{"compound": "NiMgGe2O6", "space_group": "C2/c, #15", "method": "r2SCAN+U", "net magnetic moment [μB per formula unit]": 0.00}